{"compound": "cesium hydrosulfide", "space_group": "P21/m", "method": "r2SCAN meta-GGA", "cell volume [Å³]": 186.9, "number of atoms in the cell": 6}
{"compound": "chalcopyrite copper aluminum disulfide", "space_group": "I-42d", "method": "PBEsol, at 300 K with vibrations, on the crystal relaxed again in that", "cell volume (Z = 4) [Å³]": 291.4}
{"compound": "Zn7Se4S2Te", "space_group": "Cm", "method": "r2SCAN+D3(BJ)-ATM", "cell volume (28 atoms) [Å³]": 623.4}
{"compound": "CsCl-type HgLu", "method": "DFT (PBE)", "cell volume [Å³]": 48.91, "number of formula units Z": 1}
{"compound": "merenskyite (palladium ditelluride)", "method": "r2SCANh", "cell volume (Z = 1) [Å³]": 74.88}
{"compound": "In2Hg2K", "space_group": "I4/mmm", "method": "r2SCAN meta-GGA", "cell volume (Z = 2) [Å³]": 289.3}
{"compound": "VCdO3", "space_group": "Pnma", "method": "DFT (PBEsol)", "cell volume (20 atoms) [Å³]": 267.2}
{"compound": "Zn3S2Te", "space_group": "R3m", "method": "vdW-DF3-opt1", "cell volume (hexagonal axes, 18 atoms) [Å³]": 398.6}
{"compound": "Mg3V2O5", "space_group": "C2/m", "method": "HSE06 hybrid DFT", "cell volume (Z = 2) [Å³]": 190.8}
{"compound": "Ba2ZnTeO6", "space_group": "Fm-3m", "method": "r2SCAN meta-GGA", "cell volume [Å³]": 540.8, "number of atoms in the cell": 40}
{"compound": "TiZnCu2S4", "space_group": "Pmn21", "method": "DFT (PBEsol)", "cell volume [Å³]": 296.1, "number of formula units Z": 2}
{"compound": "zircon-type LuPO4", "space_group": "I41/amd", "method": "PET-OMat-S (machine-learned potential)", "cell volume [Å³]": 278.0, "number of atoms in the cell": 24}
{"compound": "Ta3Hf2Sb4", "space_group": "Cm", "method": "r2SCAN meta-GGA", "cell volume (18 atoms) [Å³]": 399.7}
{"compound": "Bi2Pt2Ba3I", "space_group": "P63/mmc", "method": "r2SCAN+rVV10", "cell volume (16 atoms) [Å³]": 548.3, "volume per atom [Å³]": 34.27}
{"compound": "CuScB", "space_group": "Cmcm", "method": "r2SCAN meta-GGA", "cell volume (12 atoms) [Å³]": 149.9}
{"compound": "WTe3O12", "space_group": "Pmm2", "method": "DFT-LDA", "cell volume (16 atoms) [Å³]": 179.5, "volume per atom [Å³]": 11.22}
{"compound": "trivanadium tetrasulfide", "space_group": "C2/m", "method": "r2SCAN+U", "cell volume [Å³]": 239.4, "number of formula units Z": 2}
{"compound": "Sn2Ge4Si3C3", "space_group": "Cm", "method": "DFT (PBEsol)", "cell volume (Z = 2) [Å³]": 426.3, "volume per atom [Å³]": 17.76}
{"compound": "calcium orthostannate", "space_group": "Pbam", "method": "rigid-ion Morse (force field)", "cell volume [Å³]": 184.3, "number of atoms in the cell": 14}
{"compound": "Ru2YLaSi2", "space_group": "P4mm", "method": "rev-vdW-DF2", "cell volume (6 atoms) [Å³]": 122.2}
{"compound": "AgGaTe2", "space_group": "P-4m2", "method": "PET-OMat-S (machine-learned potential)", "cell volume (Z = 1) [Å³]": 127.2, "volume per atom [Å³]": 31.80}
{"compound": "V2Nb4C3", "space_group": "P31m", "method": "HISS", "cell volume (9 atoms) [Å³]": 114.3, "volume per atom [Å³]": 12.70}
{"compound": "Cs4Br3I", "space_group": "Cmmm", "method": "PET-OMAD-S (machine-learned potential)", "cell volume [Å³]": 778.8, "number of atoms in the cell": 16, "volume per atom [Å³]": 48.68}
{"compound": "AgTlO2", "space_group": "R-3m", "method": "r2SCAN+rVV10", "cell volume (hexagonal axes, 12 atoms) [Å³]": 192.4}